formula & symmetry & method & states at the Fermi level [per eV per atom] \\
\hline
GaAu$_2$Sr$_2$ & C2/c & DFT (r2SCAN) & 0.64 \\
Al$_2$Fe$_3$B$_2$ & P2/m & DFT (r2SCAN) & 0.36 \\
ordered MnCoPdGa$_{0.5}$Al$_{0.5}$ & P$\bar{4}$m2 & DFT (r2SCAN) & 0.26 \\
Sr2CdRuO6 (strontium cadmium ruthenium oxide) & C2/m & DFT (r2SCAN) & 0.56 \\
SnHgYb & P6$_3$mc & DFT (r2SCAN) & 0.23 \\
HfZrGe2Sb2 & P4mm & DFT (r2SCAN) & 0.32 \\
BiAu$_{10}$Ba & Pmmm & DFT (r2SCAN) & 0.32 \\
ordered YTe$_{0.75}$Se$_{0.25}$ & Cmmm & r²SCAN+rVV10 & 0.41 \\